Compound	Symmetry	Theory	Remark	Result
ZnAlSbTe	P2221	r2SCAN+rVV10	-	density 4.94 g/cm³; cohesive energy 3.02 eV/atom
Ca5Sm2Rh	C2/m	r²SCAN	-	density 3.30 g/cm³; energy above competing phases 32 meV/atom; states at Fermi level 0.91 per eV per atom
Al2 Mg1 O9 Ta2	No. 9	r²SCAN	-	density 6.75 g/cm³; energy above competing phases 61 meV/atom; cohesive energy 6.74 eV/atom
a-SiYScOxNy (Si:Y:Sc = 58:30:12, O:N = 95:5)	-	a learned potential	-	density 3.424 g/cm³; number density 74.394 atoms/nm³; mean coordination of the cations 4.991
La3LuAu4O4	I4mm	r²SCAN	-	density 10.15 g/cm³; mean distance to the nearest neighbour 2.518 Å; lattice constant a 5.633 Å; lattice constant c 14.89 Å; mean distance from the Au site to its 5 nearest neighbours 3.086 Å
Ni2SbTe	P-6m2	r²SCAN	-	density 8.59 g/cm³; energy above competing phases 42 meV/atom; cohesive energy 3.71 eV/atom; states at Fermi level 0.59 per eV per atom
GdCu8Cd3GaGe3Te4Se12	Pm	r2SCAN+rVV10	-	density 5.92 g/cm³; energy above competing phases 60 meV/atom; cohesive energy 3.53 eV/atom
a-In₀.₁₄Sn₀.₀₆Ge₀.₀₉Se₀.₇₁	-	r2SCAN+rVV10	a learned potential made the glass	density 4.853 g/cm³; Young's modulus 20.876 GPa; mean coordination 2.903; mean bond length 2.556 Å; formation energy -0.281 eV/atom
Bi1 La1 O1 Se2	No. 129	r2SCAN+rVV10	-	density 6.97 g/cm³
Ge2 P2 Pt1	No. 14	r²SCAN	-	density 7.54 g/cm³; energy above competing phases 172 meV/atom; cohesive energy 4.35 eV/atom; states at Fermi level 0.10 per eV per atom
AlGa3S6	Cm	r²SCAN	-	density 2.931 g/cm³; mean distance to the nearest neighbour 2.244 Å; lattice constant a 12.56 Å; lattice constant b 6.778 Å; lattice constant c 6.748 Å; β of the conventional cell 122.3 °
Li2MgFeO4	Pmn21	r2SCAN+U	-	density 3.05 g/cm³; energy above competing phases 128 meV/atom
a-SiSrTaOxNy (Si:Sr:Ta = 48:29:23, O:N = 68:32)	-	a learned potential	-	density 4.606 g/cm³; number density 68.150 atoms/nm³; mean coordination of the cations 5.138
CuSeO4	P-1	r2SCAN+U+rVV10	-	density 4.78 g/cm³; energy above competing phases 35 meV/atom
Cr1 P1 Pt5	No. 123	r²SCAN	-	density 16.7 g/cm³
Li2Cu6Ti3GeO12	P-1	r2SCAN+U	-	density 5.06 g/cm³; energy above competing phases 6 meV/atom
Ba2 Mo1 O6 Zn1	No. 225	r2SCAN+rVV10	-	density 6.70 g/cm³; energy above competing phases -22 meV/atom; cohesive energy 5.59 eV/atom
Hg2 N8 Nb9	No. 160	r²SCAN	-	density 9.61 g/cm³; energy above competing phases 91 meV/atom; cohesive energy 6.16 eV/atom; states at Fermi level 0.23 per eV per atom
Hg1 Ni3 O8 Sb1	No. 166	r2SCAN+U	-	density 5.61 g/cm³; energy above competing phases 96 meV/atom; states at Fermi level 0.16 per eV per atom
Sb3 Se4	No. 166	optB86b-vdW	-	density 5.97 g/cm³; energy above competing phases 58 meV/atom; states at Fermi level 0.44 per eV per atom
amorphous Co88Nb12	-	r²SCAN	a learned potential made the glass	density 8.903 g/cm³; mean coordination 12.595; mean bond length 2.560 Å; formation energy 0.090 eV/atom
C2 Co1 Li1 O6	No. 148	r²SCAN	-	density 3.629 g/cm³; mean distance to the nearest neighbour 1.431 Å; lattice constant a 4.490 Å; lattice constant c 14.62 Å; mean distance from the Co site to its 6 nearest neighbours 1.914 Å
Au1 C2 Hf4 In1	No. 187	r²SCAN	-	density 12.8 g/cm³
S1 Se4 Te1 Zn6	No. 156	r²SCAN	-	density 5.187 g/cm³; mean distance to the nearest neighbour 2.442 Å; lattice constant a 4.023 Å; lattice constant c 19.82 Å; mean distance from the Zn site to its 4 nearest neighbours 2.470 Å